BaScCuSe3 (space group Cmcm), +1.5% uniaxial strain along [100] by r²SCAN => hole mass (harmonic mean over directions) 0.478 m_e, energy relative to the unstrained cell 1.574 meV/atom, uniaxial stress, positive in tension 1.443 GPa
HgCu2SiSeS3 (space group Cm, monoclinic) by HSE => formation energy -0.50 eV per atom
Ba2Mo3O10 (space group C2/m) by r2SCAN+U and HSE06 => static dielectric constant 40.7
GaAuY (space group Imm2, orthorhombic) by r²SCAN => states at the Fermi level 0.30 per eV per atom
MnCu2O4 (space group I41/amd, tetragonal) by r2SCAN+U => mean Bader basin volume (Cu) 9.0 Å³, mean Bader basin volume (Mn) 11.1 Å³, mean Bader basin volume (O) 12.6 Å³
SnCs2Se4 (space group C2/m, monoclinic) by r2SCAN+rVV10 => energy above hull 10 meV/atom, cohesive energy 3.21 eV/atom, density 4.42 g/cm³, formation energy with spin-orbit coupling -0.947 eV/atom
RbHgInBr4 (space group C2/m) by r2SCAN+rVV10 => calculated least direct gap 2.07 eV, calculated band gap with spin-orbit coupling 1.86 eV
FeMnF5 (space group C2/c, monoclinic) by r2SCAN+U shifted to the HSE06 gap => calculated onset above band gap 0.10 eV, onset of direct absorption at 10 per μm 4.16 eV, direct absorption at 589 nm 0.00 per μm, efficiency of an ideal solar cell 0.5 μm thick by direct absorption 7.1 %
MnCrAs2 (space group P-3m1, trigonal) by r²SCAN => volume 17.4 Å³ per atom
paramontroseite VO2, (101) surface by r²SCAN => work function 6.04 eV [experimental value: VO2 (P21/c): work function = 4.81 eV]
SrBaS2 (space group R-3m, rhombohedral), electrons in the conduction band by r2SCAN+SOC => highest power factor over relaxation time (300 K) 11 ×10¹⁰ W/(m K² s), highest power factor over relaxation time (600 K) 29 ×10¹⁰ W/(m K² s), highest power factor over relaxation time (900 K) 53 ×10¹⁰ W/(m K² s)
ZrSi2(021) deposited on TlInTe2(100) by r2SCAN+rVV10 => shortest distance across 2.60 Å, interface dipole 0.215 eV
HfSrP2O8 (space group P-3m1, trigonal) by r2SCAN+D3(BJ) => volume 13.8 Å³ per atom
GaMgSrGe2 (space group I-4m2, tetragonal) by r²SCAN => shear modulus 22.7 GPa, Young's modulus 59.5 GPa, Poisson ratio 0.31, density 4.85 g/cm³, hydrostatic bulk modulus 52.9 GPa, universal anisotropy index 0.49
Os3Eu2B5 (space group C2, monoclinic) by r²SCAN => elastic constant (C11) 263 GPa, elastic constant (C12) 73.8 GPa, elastic constant (C13) 106 GPa, elastic constant (C22) 364 GPa, elastic constant (C23) 110 GPa, elastic constant (C33) 329 GPa
Ca2OsH6 (space group Fm-3m) by the RPA on a reaction (on r2SCAN's orbitals) => energy to give off H2 by the RPA 1.85 eV per molecule
SmRuGe (space group Pnma) by r²SCAN => bulk modulus 124 GPa
Bi5InMg6 (space group P-1, triclinic), (010) surface, thickness t = 6.5 Å by GGA-PBEsol => calculated band gap 0.00 eV
Ca2SnO4 (space group Pbam), Ca on Sn's site by r2SCAN with HSE06 band edges => transition level above valence band (-1/-2) 2.11 eV, transition level below conduction band (-1/-2) 2.39 eV
BiAg3S4 (space group C2/m, monoclinic), in the Ag3BiSe4 lattice by HSE => density of states within about 0.2 eV of the Fermi level 0.231 states/eV per atom
monoclinic ZrO2 (space group P21/c), Sc on Zr's site next to Si on Zr's site by PBE0 (remark: the host may rearrange around Sc_Zr–Si_Zr(+1); the host may rearrange around Sc_Zr–Si_Zr(+2)) => transition level above valence band (+2/+1) 0.74 eV
AlInSb2 (space group P-4m2, tetragonal), +1.6% equibiaxial strain in (001) by r²SCAN => energy relative to the unstrained cell 3.694 meV/atom, mean in-plane stress, positive in tension 1.132 GPa
CsDyCdTe3 (space group Cmcm) by HSE (remark: 4f levels left out) => calculated least direct gap 2.26 eV, calculated band gap with spin-orbit coupling 1.94 eV
InHfIr2 (space group I4/mmm, tetragonal) by r²SCAN => interband ε2 (3 eV) 17, interband ε2 (5 eV) 15